* monoclinic CaSn(AsO₄)₂ [C2/m]: r²SCAN shifted to the HSE06 gap n_∞ 1.75, high-frequency dielectric constant 3.07, real part of the complex refractive index at 589 nm 1.78, birefringence in the long-wavelength limit 0.058, Δn at 589 nm 0.059, Abbe number 46
* KNaMnH9 [Pnma]: r²SCAN shifted to the HSE06 gap n_∞ 1.76, high-frequency dielectric constant 3.10, real part of the complex refractive index at 589 nm 1.79, birefringence in the long-wavelength limit 0.006, Δn at 589 nm 0.006, Abbe number 34